DFT results

Si on Hf's site next to interstitial F in monoclinic HfO2 (space group P21/c) was studied in HSE06 (remark: the host may rearrange around Si_Hf–F_i(0); Si_Hf–F_i can rearrange into a lower defect), where its spin magnetic moment in the 0 charge state equals 1 Bohr magnetons.

The S_N defect in 2H-aluminium nitride was studied in HSE06, where its spin magnetic moment in the +1 charge state equals 0 Bohr magnetons and its spin magnetic moment in the 0 charge state equals 1 Bohr magnetons.